Simulation summary

ZrTiSi (P4/nmm, #129) by r2SCAN → avg. spin mag. moment per Ti (own + induced) 0.82 μ_B
BaCoP2O7 (P-1) by r2SCAN+U → avg. spin mag. moment per Co (own + induced) 3 μ_B
Zr4Co (I4/m, #87) by r2SCAN → avg. spin mag. moment per Co (own + induced) 1.38 μ_B
Li3Cr3SiO8 (R-3m, #166) by r2SCAN+U → avg. spin mag. moment per Cr (own + induced) 3 μ_B